First-principles data

1. AlInAg₂Te₄ (#82): r²SCAN + SOC (remark: The undoped crystal's own electrons and holes change the coefficient by 10 μV/K or more up to 10¹⁸ per cm³ at 900 K, and the second set's often at heavier doping and lower temperature too. Those values hang on the gap, and on giving electrons and holes the same relaxation time. r2SCAN usually makes a gap too narrow. HSE06 gives these bands a gap of 1.32 eV) undoped a-axis Seebeck coefficient at 600 K -530 uV/K, undoped a-axis Seebeck coefficient at 900 K -342 uV/K, intrinsic c-axis thermopower at 600 K -487 uV/K, intrinsic c-axis thermopower at 900 K -297 uV/K
2. YSc2N3 (P-3m1): HSE06 + SOC thermoelectric power of the undoped crystal at 600 K -286 uV/K, thermoelectric power of the undoped crystal at 900 K -196 uV/K
3. Ba₂Sb₂O₂Se₃ (#12): r²SCAN + SOC (remark: The undoped crystal's own electrons and holes change the coefficient by 10 μV/K or more up to 10¹⁸ per cm³ at 900 K, and the second set's often at heavier doping and lower temperature too. Those values hang on the gap, and on giving electrons and holes the same relaxation time. r2SCAN usually makes a gap too narrow. HSE06 gives these bands a gap of 1.39 eV) thermoelectric power of the undoped crystal at 600 K -63 uV/K
4. SnCdAg₂Te₃S (#8): HSE06 + SOC thermoelectric power of the undoped crystal at room temperature -469 uV/K, thermoelectric power of the undoped crystal at 600 K -278 uV/K, thermoelectric power of the undoped crystal at 900 K -193 uV/K
5. Bi3AsS3 (P21/m): HSE06 + SOC thermoelectric power of the undoped crystal at room temperature 29 uV/K, thermoelectric power of the undoped crystal at 600 K 27 uV/K, thermoelectric power of the undoped crystal at 900 K 10 uV/K
6. InGeSe (#166): r²SCAN + SOC (remark: The undoped crystal's own electrons and holes change the coefficient by 10 μV/K or more up to 10¹⁸ per cm³ at 600 K and up to 10¹⁹ at 900 K, and the second set's often at heavier doping and lower temperature too. Those values hang on the gap, and on giving electrons and holes the same relaxation time. r2SCAN usually makes a gap too narrow. HSE06 gives these bands a gap of 0.71 eV) undoped a-axis Seebeck coefficient at room temperature -666 uV/K, undoped a-axis Seebeck coefficient at 600 K -360 uV/K, undoped a-axis Seebeck coefficient at 900 K -264 uV/K, intrinsic c-axis thermopower at 600 K 43 uV/K, intrinsic c-axis thermopower at 900 K 56 uV/K
7. CdAg₂SiTe₃S (#8): r²SCAN + SOC (remark: The undoped crystal's own electrons and holes change the coefficient by 10 μV/K or more up to 10¹⁹ per cm³ at 900 K, and the second set's often at heavier doping and lower temperature too. Those values hang on the gap, and on giving electrons and holes the same relaxation time. r2SCAN usually makes a gap too narrow. HSE06 gives these bands a gap of 1.13 eV) thermoelectric power of the undoped crystal at 600 K -338 uV/K, thermoelectric power of the undoped crystal at 900 K -236 uV/K
8. SnIn₂Te (#122): r²SCAN + SOC (remark: The undoped crystal's own electrons and holes change the coefficient by 10 μV/K or more up to 10¹⁹ per cm³ at 300 K, up to 10¹⁹ at 600 K and up to 10²⁰ at 900 K, and the second set's often at heavier doping and lower temperature too. Those values, of which some even have their sign reversed, hang on the gap, and on giving electrons and holes the same relaxation time. r2SCAN usually makes a gap too narrow. HSE06 gives these bands a gap of 0.19 eV) undoped a-axis Seebeck coefficient at room temperature -66 uV/K, undoped a-axis Seebeck coefficient at 600 K -68 uV/K, undoped a-axis Seebeck coefficient at 900 K -76 uV/K, intrinsic c-axis thermopower at room temperature -68 uV/K, intrinsic c-axis thermopower at 600 K -67 uV/K, intrinsic c-axis thermopower at 900 K -72 uV/K
9. BiYO₄ (#88): r²SCAN + SOC (remark: The undoped crystal's own electrons and holes change the coefficient by 10 μV/K or more up to 10¹⁸ per cm³ at 900 K, and the second set's often at heavier doping and lower temperature too. Those values hang on the gap, and on giving electrons and holes the same relaxation time. r2SCAN usually makes a gap too narrow. HSE06 gives these bands a gap of 2.52 eV) thermoelectric power of the undoped crystal at 900 K -673 uV/K
10. AuInS (P21/c): HSE06 + SOC intrinsic S(900 K) along the σ_max axis 279 uV/K, thermoelectric power of the undoped crystal along its second-best conducting axis at 900 K -701 uV/K, Seebeck coeff. (intrinsic, 3rd most conductive direction, 900 K) 67 uV/K
11. MoWSe₄ (#187): r²SCAN + SOC (remark: The undoped crystal's own electrons and holes change the coefficient by 10 μV/K or more up to 10¹⁸ per cm³ at 900 K, and the second set's often at heavier doping and lower temperature too. Those values hang on the gap, and on giving electrons and holes the same relaxation time. r2SCAN usually makes a gap too narrow. HSE06 gives these bands a gap of 1.27 eV) undoped a-axis Seebeck coefficient at 600 K -9 uV/K, undoped a-axis Seebeck coefficient at 900 K 37 uV/K, intrinsic c-axis thermopower at 600 K -467 uV/K, intrinsic c-axis thermopower at 900 K -412 uV/K
12. InZnPS (#160): r²SCAN + SOC thermoelectric power of the undoped crystal at 600 K -571 uV/K, thermoelectric power of the undoped crystal at 900 K -356 uV/K
13. MoZnN₂ (#186): r²SCAN + SOC (remark: The undoped crystal's own electrons and holes change the coefficient by 10 μV/K or more up to 10¹⁹ per cm³ at 300 K, up to 10²⁰ at 600 K and up to 10²⁰ at 900 K, and the second set's often at heavier doping and lower temperature too. Those values, of which some even have their sign reversed, hang on the gap, and on giving electrons and holes the same relaxation time. r2SCAN usually makes a gap too narrow. HSE06 gives these bands a gap of 0.53 eV) undoped a-axis Seebeck coefficient at room temperature -53 uV/K, undoped a-axis Seebeck coefficient at 600 K -56 uV/K, undoped a-axis Seebeck coefficient at 900 K -51 uV/K, intrinsic c-axis thermopower at 600 K -147 uV/K, intrinsic c-axis thermopower at 900 K -140 uV/K
14. NaSb (P21/c): HSE06 + SOC thermoelectric power of the undoped crystal at 600 K -312 uV/K, thermoelectric power of the undoped crystal at 900 K -222 uV/K
15. ZnCd₃O₄ (#65): HSE06 + SOC thermoelectric power of the undoped crystal at 600 K -452 uV/K, thermoelectric power of the undoped crystal at 900 K -287 uV/K
16. SnZnBa (#194): r²SCAN + SOC (remark: The undoped crystal's own electrons and holes change the coefficient by 10 μV/K or more up to 10²⁰ per cm³ at 300 K, up to 10²⁰ at 600 K and up to 10²¹ at 900 K, and the second set's often at heavier doping and lower temperature too. Those values, of which some even have their sign reversed, hang on the overlap, and on giving electrons and holes the same relaxation time. r2SCAN can close a real gap) undoped a-axis Seebeck coefficient at room temperature -2 uV/K, undoped a-axis Seebeck coefficient at 600 K -2 uV/K, undoped a-axis Seebeck coefficient at 900 K 0 uV/K, intrinsic c-axis thermopower at room temperature -38 uV/K, intrinsic c-axis thermopower at 600 K -66 uV/K, intrinsic c-axis thermopower at 900 K -86 uV/K
17. Hg₃MgS₄ (#215): HSE06 + SOC thermoelectric power of the undoped crystal at 900 K -494 uV/K
18. SbS (#164): HSE06 + SOC thermoelectric power of the undoped crystal at room temperature -75 uV/K, thermoelectric power of the undoped crystal at 600 K -33 uV/K, thermoelectric power of the undoped crystal at 900 K -18 uV/K
19. AgYSrS₃ (#12): HSE06 + SOC thermoelectric power of the undoped crystal along its second-best conducting axis at 900 K -371 uV/K, Seebeck coeff. (intrinsic, 3rd most conductive direction, 900 K) -1019 uV/K
20. defect chalcopyrite mercury indium selenide: r²SCAN + SOC (remark: The undoped crystal's own electrons and holes change the coefficient by 10 μV/K or more up to 10¹⁸ per cm³ at 900 K, and the second set's often at heavier doping and lower temperature too. Those values hang on the gap, and on giving electrons and holes the same relaxation time. r2SCAN usually makes a gap too narrow. HSE06 gives these bands a gap of 1.33 eV) thermoelectric power of the undoped crystal at 600 K -586 uV/K, thermoelectric power of the undoped crystal at 900 K -392 uV/K
21. C₁₂H₂AgBr₂N₄ (#2): HSE06 + SOC intrinsic S(300 K) along the σ_max axis -27 uV/K, intrinsic S(600 K) along the σ_max axis 55 uV/K, intrinsic S(900 K) along the σ_max axis 64 uV/K, thermoelectric power of the undoped crystal along its second-best conducting axis at room temperature -107 uV/K, thermoelectric power of the undoped crystal along its second-best conducting axis at 600 K -14 uV/K, thermoelectric power of the undoped crystal along its second-best conducting axis at 900 K 7 uV/K
22. Cd4ZnS5 (R3m): r²SCAN + SOC thermoelectric power of the undoped crystal at 900 K -687 uV/K
23. antimony sulfobromide (SbSBr) (#62): r²SCAN + SOC thermoelectric power of the undoped crystal at 900 K -660 uV/K
24. cadmium tetraphosphide (CdP₄) (#14): HSE06 + SOC thermoelectric power of the undoped crystal at 600 K 266 uV/K, thermoelectric power of the undoped crystal at 900 K 187 uV/K